According to DFT-PBE, CsCl-type LaTl [No. 221] has a net moment per formula unit of 0.00 μB.
At the DFT-PBEsol level, intermetallic MnAu₃ [No. 65] (remark: not the ground state) shows a net moment per formula unit of 4.27 μB.
According to r2SCAN+U, Sr₈Y₃BiCu₈Nb₄O₃₂ [No. 1] has a net moment per formula unit of 0.00 μB.
At the DFT-r2SCAN level, HfZr₂N (hafnium zirconium nitride) [No. 194] shows a net moment per formula unit of 0.00 μB.
At the r2SCAN+rVV10 level, As₂O₃ (arsenious oxide) [No. 4] shows a net moment per formula unit of 0.00 μB.
At the OFR2 level, intermetallic MnPt₅ [No. 12] (remark: not the ground state) shows a net moment per formula unit of 4.30 μB.
At the DFT-r2SCAN level, intermetallic TaZn₂Ga [No. 123] shows a net moment per formula unit of 0.00 μB.
At the r2SCAN+U level, EuCr2(P2O7)2 [P-1] shows a net moment per formula unit of 13.00 μB.